Within r2SCAN meta-GGA, BaSbO(BO₃) (Pnma, #62) is found to have a heat capacity Cv at 50 K of 35.0 J/(mol K), a heat capacity Cv at 100 K of 69.3 J/(mol K), a heat capacity Cv at 200 K of 105.0 J/(mol K), a heat capacity Cv at 298 K of 125.3 J/(mol K), a heat capacity Cv at 600 K of 154.7 J/(mol K) and a heat capacity Cv at 1000 K of 165.9 J/(mol K). Within r2SCAN+U+rVV10, VBr₂ (vanadium(II) bromide) (P3̄m1, #164) is found to have a heat capacity Cv at 50 K of 25.8 J/(mol K), a heat capacity Cv at 100 K of 51.3 J/(mol K), a heat capacity Cv at 200 K of 67.2 J/(mol K), a heat capacity Cv at 298 K of 71.1 J/(mol K), a heat capacity Cv at 600 K of 73.8 J/(mol K) and a heat capacity Cv at 1000 K of 74.4 J/(mol K). Within r2SCAN+rVV10, Cd₇ZnTe₈ (F4̄3m, #216) is found to have a heat capacity Cv at 50 K of 206 J/(mol K), a heat capacity Cv at 100 K of 323 J/(mol K), a heat capacity Cv at 200 K of 378 J/(mol K), a heat capacity Cv at 298 K of 389 J/(mol K), a heat capacity Cv at 600 K of 397 J/(mol K) and a heat capacity Cv at 1000 K of 398 J/(mol K). Within r2SCAN meta-GGA, β-zirconium molybdate (ZrMo2O8) is found to have a heat capacity Cv at 50 K of 32 J/(mol K), a heat capacity Cv at 100 K of 84 J/(mol K), a heat capacity Cv at 200 K of 157 J/(mol K), a heat capacity Cv at 298 K of 198 J/(mol K), a heat capacity Cv at 600 K of 248 J/(mol K) and a heat capacity Cv at 1000 K of 264 J/(mol K). Experimentally, ZrMo2O8 (cubic, Pa-3) has a heat capacity of 210.06 J/(mol K) (298.15 K).